DFT results

crystal; symmetry; functional; result
tetragonal K₁₃Sr₆O₆; P4/mmm, No. 123; r2SCAN; "cell volume V 1206 Å³; number of formula units Z 1"
tetragonal Pb₂Rh; I4/mcm, No. 140; optB88-vdW; "cell volume V 288.9 Å³; number of atoms in the cell 12"
monoclinic NiTi₂S₄; C2/m, No. 12; r2SCAN; cell volume V (14 atoms) 227.9 Å³
trigonal PdPt₃Cu₂; P3̄m1, No. 164; r2SCAN; "cell volume V 84.72 Å³; number of atoms in the cell 6"
4Hb-tantalum(IV) sulfide; -; rev-vdW-DF2; "cell volume V 227.8 Å³; number of atoms in the cell 12"
Ti6NbBi; Amm2; PET-OMat-S (machine-learned potential); "cell volume V (16 atoms) 292.7 Å³; volume per atom 18.29 Å³"
monoclinic WMoSiGe₃; Cm, No. 8; PET-OMAD-S (machine-learned potential); "cell volume V 173.6 Å³; number of formula units Z 2"
Ca2Cd2ZnTe5; R3m; r2SCAN; "cell volume V (hexagonal axes) 1116 Å³; number of formula units Z 3"
trigonal LiIrO₂; P3̄m1, No. 164; SevenNet-l3i5 (machine-learned potential); "cell volume V (4 atoms) 41.90 Å³; volume per atom 10.48 Å³"
tetragonal NbCo₂Al; P4/mmm, No. 123; PBE; "cell volume V 51.74 Å³; number of atoms in the cell 4"
zinc-blende NbN; F-43m; r2SCAN; "cell volume V 107.2 Å³; number of atoms in the cell 8; volume per atom 13.39 Å³"
rhombohedral PbSnTe₂; R3̄m, No. 166; r2SCAN; "cell volume V (hexagonal axes, 12 atoms) 401.8 Å³; volume per atom 33.48 Å³"